Calculated properties

| Compound | Symmetry | Method | Shear modulus μ [GPa] | Elastic modulus [GPa] | Poisson ratio | ρ_calc [g/cm³] | Bulk modulus (K) [GPa] | Universal elastic anisotropy (A_U) |
|---|---|---|---|---|---|---|---|---|
| Hf2Ru3Sb2 | R3m, #160 | r2SCAN | 94.2 | 242 | 0.29 | 11.8 | 188 | 0.01 |